First-principles data

titanium aluminide in P-6m2 by EAM (force field) -> cell volume V (Z = 1) 35.23 Å³
C6H18BGaO in P2_1/c by optB88-vdW (remark: doubtful: the cell isn't fully relaxed) -> cell volume V 928.0 Å³, number of formula units Z 4
O8Si3Zr in P2/m by MACE-MPA-0 (machine-learned potential) -> cell volume V (12 atoms) 110.7 Å³
BaSrTiSnO6 in Pmmm by rigid-ion Morse (force field) -> cell volume V (Z = 1) 130.8 Å³, volume per atom 13.08 Å³
CdCs4Sn2Zn in C2/m by DFT (LDA) -> cell volume V 638.9 Å³, number of formula units Z 2
Bi3Sc4Te in Cmmm by optB86b-vdW -> cell volume V (Z = 2) 421.2 Å³, volume per atom 26.32 Å³
MoSi2-type Ti2Pd in I4/mmm by DFT-PBEsol -> cell volume V 93.30 Å³, number of atoms in the cell 6, volume per atom 15.55 Å³
CeLaSe2Ta2 in P4mm by SevenNet-l3i5 (machine-learned potential) -> cell volume V (6 atoms) 156.6 Å³
O5SiV2 in P-1 by DFT-r2SCAN -> cell volume V 330.9 Å³, number of formula units Z 4, volume per atom 10.34 Å³
YBeB in P-6m2 by DFT-r2SCAN -> cell volume V 42.66 Å³, number of formula units Z 1
Ti3AuAl2 in P4/mmm by DFT-r2SCAN -> cell volume V 97.28 Å³, number of formula units Z 1
Al3Cu in P4/mmm by PET-OMAD-S (machine-learned potential) -> cell volume V 58.36 Å³, number of atoms in the cell 4, volume per atom 14.59 Å³